{"compound": "orthorhombic Ni2Y3Si2", "space_group": "Immm, orthorhombic", "method": "r2SCAN", "Y 4d partial density of states at the Fermi level per eV per Y atom": 0.57, "Ni 3d partial density of states at the Fermi level per eV per Ni atom": 0.51, "Si 3p partial density of states at the Fermi level per eV per Si atom": 0.35}
{"compound": "orthorhombic AlFe2VB4", "space_group": "Pmmm, orthorhombic", "method": "r2SCAN", "largest sphere-integrated spin magnetisation [μB]": 1.53}
{"compound": "monoclinic SnSr2O2Se2", "space_group": "C2/m, monoclinic", "method": "r2SCAN", "Sn 5s electron count per atom (filled states)": 0.9, "occupied Sn 5s band centre relative to the VBM [eV]": -6.62, "Sn 5p electron count per atom (filled states)": 1.5, "occupied Sn 5p band centre relative to the VBM [eV]": -4.37, "O 2p electron count per atom (filled states)": 5.2, "occupied O 2p band centre relative to the VBM [eV]": -2.25}
{"compound": "PbCe2Br8", "space_group": "C2/m", "method": "r2SCAN+rVV10", "atomic volume [Å³ per atom]": 32.3}
{"compound": "monoclinic RuPr2LiO6", "space_group": "P2_1/c, monoclinic", "method": "HSE06", "remark": "4f levels left out", "calculated VBM–CBM gap [eV]": 2.56}
{"compound": "tetragonal ordered Hf0.5Ti0.5O2", "space_group": "I-4m2, tetragonal", "method": "LDA", "calculated min. direct gap [eV]": 2.480}
{"compound": "monoclinic SnBiF5", "space_group": "Cm, monoclinic", "method": "r2SCAN", "energy above the convex hull [meV/atom]": 67, "energy of cohesion [eV atom⁻¹]": 3.88, "density ρ [g/cm^3]": 6.45, "ΔHf (incl. SOC) [eV atom⁻¹]": -2.367}
{"compound": "Ba2Sr2BiSbO", "space_group": "I4mm", "system": "at 300 K", "method": "r2SCAN+rVV10", "cubic force at classical thermal amplitudes (% of harmonic)": 17, "100 × τ_4ph⁻¹/τ_total⁻¹ for heat-carrying modes": 21, "percentage contribution of tunneling to thermal conductivity": 7}
{"compound": "monoclinic BiLaBa2O6", "space_group": "C2/m, monoclinic", "system": "N substitutional on O, site 8j at 0.04 0.26 0.31", "method": "r2SCAN with HSE06 band edges", "no-phonon line energy for hole trapping by the defect in charge state -1 [eV]": 2.05, "Franck–Condon relaxation energy on hole trapping by the -1 charge state [eV]": 0.89, "average phonon energy ⟨ħω⟩ for hole trapping at a defect of charge -1 [meV]": 41, "lower limit on the Huang–Rhys factor for hole capture by a center of charge -1": 21.8, "classical barrier ΔEb for non-radiative hole capture in the -1 charge state [eV]": 0.37, "PL peak position for radiative hole capture by the -1 charge state [eV]": 1.16}
{"compound": "Ba2GeAl", "space_group": "R3m", "method": "HISS", "wavenumber of the lowest-lying optical phonon at the Brillouin zone centre (negative if imaginary) [1/cm]": 63.13}
{"compound": "Ca2CuO2Cl", "space_group": "R-3m", "method": "r2SCAN", "formation energy [eV atom⁻¹]": -2.44}
{"compound": "tetragonal Bi2MgSrCs2", "space_group": "P-4m2, tetragonal", "method": "r2SCAN", "calculated min. direct gap [eV]": 1.048}
{"compound": "Y3Ni2Ga4", "space_group": "C2/m", "method": "r2SCAN", "elastic stiffness constant C44 [GPa]": 61.6, "elastic stiffness constant C55 [GPa]": 42.3, "elastic stiffness constant C66 [GPa]": 50.6, "elastic stiffness constant C15 [GPa]": -17.0, "elastic stiffness constant C25 [GPa]": -8.6, "elastic stiffness constant C35 [GPa]": -18.2}
{"compound": "crystalline W3ZrC4/a-ZrO2 gate stack, with 4.5 interfacial O atoms per nm²", "method": "r2SCAN", "remark": "a learned potential made the glass; this method failed its lab check", "metal gate effective work function [eV]": 3.976}
{"compound": "rhombohedral GdLiTe2", "space_group": "R-3m, rhombohedral", "method": "r2SCAN+rVV10", "Li-site Vzz [×10²¹ V/m²]": 0.008, "Li quadrupolar asymmetry parameter ηQ": 0.01, "Li NQCC (absolute value) [MHz]": 0.0074, "frequency of the uppermost Li NQR line [MHz]": 0.0037, "Gd-site Vzz [×10²¹ V/m²]": -0.38, "Gd quadrupolar asymmetry parameter ηQ": 0.17}
{"compound": "cubic Co4MgSc", "space_group": "F-43m, cubic", "method": "r2SCAN", "Sc local moment [μB]": -0.42, "Mg local moment [μB]": -0.10, "Co local moment [μB]": 1.75}
{"compound": "alpha-V2Cu3O8", "method": "r2SCAN", "root-mean-square displacement of Cu along one axis at 0 K [angstrom]": 0.046, "root-mean-square displacement of V along one axis at 0 K [angstrom]": 0.039, "root-mean-square displacement of O along one axis at 0 K [angstrom]": 0.061}
{"compound": "Hf2AsP", "space_group": "P63/mmc", "method": "r2SCAN", "median phonon energy weighted by contribution to the resistivity at 77 K [meV]": 13}
{"compound": "cubic Sc2O3", "space_group": "Ia-3", "system": "Si on Sc's site next to Zr on Sc's site", "method": "HSE06", "pair binding energy (Si_Sc (q = +1) + Zr_Sc (q = +1) ⇌ (Si_Sc-Zr_Sc) (q = +2), isolated defects minus complex) [eV]": -0.20, "pair binding energy (Si_Sc (q = +1) + Zr_Sc (q = 0) ⇌ (Si_Sc-Zr_Sc) (q = +1), isolated defects minus complex) [eV]": 0.28, "pair binding energy (Si_Sc (q = -1) + Zr_Sc (q = +1) ⇌ (Si_Sc-Zr_Sc) (q = 0), isolated defects minus complex) [eV]": 0.44, "pair binding energy (Si_Sc (q = -1) + Zr_Sc (q = 0) ⇌ (Si_Sc-Zr_Sc) (q = -1), isolated defects minus complex) [eV]": 0.34, "pair binding energy (Si_Sc (q = -1) + Zr_Sc (q = -1) ⇌ (Si_Sc-Zr_Sc) (q = -2), isolated defects minus complex) [eV]": 0.10}
{"compound": "orthorhombic NaSF5", "space_group": "Pnma, orthorhombic", "method": "r2SCAN", "energy separation ΔE to the next valence band [eV]": 0.00}
{"compound": "CsSbSe2", "space_group": "P21/c", "method": "r2SCAN+rVV10, corrected for spin-orbit coupling", "calculated minimum direct band gap [eV]": 1.77}
{"compound": "monoclinic PaMn2YO8", "space_group": "C2, monoclinic", "method": "HSE06", "largest absolute integrated magnetization in any Mn atomic sphere [μB]": 2.62}
{"compound": "tetragonal Pd2BaAs2", "space_group": "P4/mmm, tetragonal", "method": "r2SCAN", "elastic stiffness constant C11 [GPa]": 137, "elastic stiffness constant C12 [GPa]": 33.6, "elastic stiffness constant C13 [GPa]": 38.6, "elastic stiffness constant C33 [GPa]": 82.7, "elastic stiffness constant C44 [GPa]": 23.8, "elastic stiffness constant C66 [GPa]": 23.8}
{"compound": "P42/mnm GeO2(100) on F-43m BeSe(110)", "method": "r2SCAN+rVV10", "work of separation W_sep [J m⁻²]": 0.93, "shortest interatomic distance across the interface [angstrom]": 1.50, "interfacial dipole energy [eV]": 0.02}